Computed values

CsSnF<sub>5</sub> (P4/mmm, no. 123) / r2SCAN meta-GGA / volume of the unit cell (Z = 1) 147.3 Å³ / volume per atom 21.04 Å³
CsKBi<sub>2</sub>O<sub>6</sub> (Fm-3m, no. 225) / revPBE / cell volume 685.0 Å³ / number of formula units Z 4 / volume per atom 17.13 Å³
FeSn2 (Fddd) / GGA-PBEsol / volume of the unit cell 880.2 Å³ / number of atoms in the cell 48
YScInN3 (P3m1) / PET-OMAD-S+D3(BJ) (machine-learned potential) / unit cell volume 74.02 Å³ / number of formula units Z 1
calcium digermanide (I4/mmm, no. 139) / GGA-PBE / volume of the conventional unit cell 134.2 Å³ / number of formula units Z 2
WTi (P4<sub>2</sub>/mmc, no. 131) / HSE06 hybrid DFT / unit cell volume (Z = 4) 129.7 Å³ / volume per atom 16.21 Å³
calcium molybdenum oxide (I4<sub>1</sub>/a, no. 88) / PET-OMat-S+D3(BJ) (machine-learned potential) / conventional cell volume (Z = 4) 312.7 Å³ / volume per atom 13.03 Å³
ZrTiS<sub>4</sub> (Cmmm, no. 65) / GGA-PBEsol / volume of the unit cell 249.8 Å³ / number of formula units Z 2
magnesium scandium selenide spinel / r2SCAN meta-GGA / cell volume V (56 atoms) 1393 Å³ / volume per atom 24.87 Å³
GdCI (C2/m) / r2SCAN+rVV10 / volume of the unit cell 301.9 Å³ / number of formula units Z 4
MgAs<sub>4</sub> (P4<sub>1</sub>2<sub>1</sub>2, no. 92) / r2SCAN meta-GGA / volume of the conventional unit cell (Z = 4) 469.6 Å³
Y<sub>3</sub>Co<sub>2</sub>Ge<sub>3</sub> (Cmcm, no. 63) / r2SCAN meta-GGA / volume of the unit cell 611.5 Å³ / number of formula units Z 4
Na<sub>2</sub>CdSnS<sub>4</sub> (I-42m, no. 121) / GGA-PBEsol / cell volume 347.3 Å³ / number of formula units Z 2
CsZnIn<sub>2</sub>Br<sub>5</sub> (I4/mcm, no. 140) / r2SCAN+rVV10 / volume of the unit cell (Z = 4) 1164 Å³
Y<sub>6</sub>NiAl<sub>2</sub> (Cm, no. 8) / r2SCAN meta-GGA / cell volume (36 atoms) 958.3 Å³
ScCu<sub>2</sub> (I4/mmm, no. 139) / rev-vdW-DF2 / unit cell volume (Z = 2) 89.64 Å³
CaPb2SnTe4 (P2/m) / GGA-PBEsol / cell volume (8 atoms) 260.1 Å³ / volume per atom 32.51 Å³
orthorhombic ZnSrGeSe4 (Ama2, No. 40) / r2SCAN meta-GGA / unit cell volume (28 atoms) 761.7 Å³ / volume per atom 27.20 Å³
Zn<sub>2</sub>HgS<sub>3</sub> (P1, no. 1) / PET-MAD-S 1.6+D3(BJ) (machine-learned potential) / conventional cell volume (12 atoms) 231.2 Å³
AlZn3 (R-3m) / PET-OMat-S (machine-learned potential) / volume of the conventional unit cell (hexagonal axes) 186.0 Å³ / number of atoms in the cell 12
Pb<sub>2</sub>NiN<sub>2</sub> (Fmmm, no. 69) / r2SCAN meta-GGA / unit cell volume (20 atoms) 357.8 Å³ / volume per atom 17.89 Å³
FeCoGa (P6<sub>3</sub>/mmc, no. 194) / GGA-PBEsol / unit cell volume (Z = 2) 69.45 Å³
PrPt (Pnma, no. 62) / vdW-DF3-opt2 / unit cell volume 193.7 Å³ / number of atoms in the cell 8 / volume per atom 24.21 Å³
In<sub>2</sub>GaAlO<sub>6</sub> (P-6m2, no. 187) / GGA-PBEsol / unit cell volume 114.5 Å³ / number of atoms in the cell 10
CuZn<sub>36</sub>Se<sub>36</sub> (P3m1, no. 156) / r2SCAN meta-GGA / volume of the unit cell 1650 Å³ / number of formula units Z 1
Rh4Zn3Bi (I4/mmm) / r2SCAN meta-GGA / volume of the unit cell 233.8 Å³ / number of atoms in the cell 16
NiCuAl (Imm2, no. 44) / GGA-PBE / unit-cell volume (6 atoms) 73.16 Å³
zinc-blende AlP (F-43m) / r2SCAN meta-GGA / unit cell volume 164.4 Å³ / number of atoms in the cell 8
MgAl<sub>2</sub>As<sub>2</sub> (R-3m, no. 166) / r2SCAN+rVV10 / unit cell volume (hexagonal axes, Z = 3) 318.8 Å³
Hf<sub>3</sub>Pd<sub>2</sub>Pb<sub>3</sub> (P-62m, no. 189) / r2SCAN meta-GGA / cell volume V (Z = 1) 169.6 Å³
ZrTi3O8 (C222) / SevenNet-l3i5 (machine-learned potential) / cell volume V (24 atoms) 300.7 Å³ / volume per atom 12.53 Å³
BeCu<sub>2</sub>Cl<sub>4</sub> (I-42m, no. 121) / r2SCAN+rVV10 / unit cell volume (Z = 2) 272.5 Å³